Simulation summary

DFT-r2SCAN run on cubic Sn4AsSe3 (Pm-3m) finished: unit cell volume (Z = 1) = 210.2 Å³
DFT-PBEsol run on cubic K3TeO4F (P-43m) finished: volume of the unit cell = 180.7 Å³, number of formula units Z = 1, volume per atom = 20.08 Å³
DFT-PBE run on orthorhombic potassium metasilicate (K2SiO3) (Cmc21) finished: cell volume V (Z = 4) = 410.0 Å³, volume per atom = 17.08 Å³
SevenNet-l3i5+D3(BJ) (machine-learned potential) run on rhombohedral In3AlO6 (R3) finished: unit cell volume (hexagonal axes) = 352.0 Å³, number of formula units Z = 3
DFT (LDA) run on ZnTe (P-3m1) finished: unit-cell volume (Z = 2) = 100.8 Å³
CAM-B3LYP run on rhombohedral CdHgZn5O7 (R3m) finished: unit cell volume (hexagonal axes, Z = 3) = 552.0 Å³
DFT-PBE run on hexagonal TiBe2H2 (P6/mmm) finished: cell volume (Z = 1) = 36.15 Å³
DFT-PBEsol run on orthorhombic MoAg (Cmmm) finished: unit cell volume (Z = 2) = 63.05 Å³, volume per atom = 15.76 Å³
PET-MAD-S 1.6+D3(BJ) (machine-learned potential) run on rhombohedral CdHg3Se4 (R3m) finished: volume of the unit cell (hexagonal axes) = 697.2 Å³, number of atoms in the cell = 24
DFT-r2SCAN run on Be2GaGeSiN5 (C2) finished: unit cell volume (Z = 8) = 740.8 Å³
PET-OMAD-S+D3(BJ) (machine-learned potential) run on orthorhombic K3RbCd2Cl4Br4 (Amm2) finished: unit cell volume = 837.8 Å³, number of formula units Z = 2
r2SCAN+rVV10 run on NaBiTeS (R3m) finished: unit cell volume (hexagonal axes, Z = 3) = 332.2 Å³, volume per atom = 27.68 Å³
DFT-PBEsol run on cubic Co8Ni12Al3B6 (Fm-3m) finished: volume of the unit cell = 1104 Å³, number of atoms in the cell = 116
DFT-r2SCAN run on hexagonal Be3TiN3 (P63/mmc) finished: volume of the conventional unit cell = 106.5 Å³, number of atoms in the cell = 14
DFT-r2SCAN run on cubic Zr3Sc (Pm-3m) finished: volume of the conventional unit cell (4 atoms) = 93.87 Å³, volume per atom = 23.47 Å³
HSEsol run on orthorhombic LaBS3 (Pna21) finished: cell volume V = 408.6 Å³, number of atoms in the cell = 20